First-principles data

When the sodium copper magnesium fluoride NaCuMgF6 (#149) is calculated with r2SCAN shifted to the HSE06 gap, the onset of direct absorption at 1 per μm is 4.29 eV, the computed onset above band gap is 0.02 eV, the onset of direct absorption at 10 per μm is 4.74 eV, the direct absorption at 589 nm is 0.00 per μm and the efficiency of an ideal solar cell 0.5 μm thick by direct absorption is 0.0 %.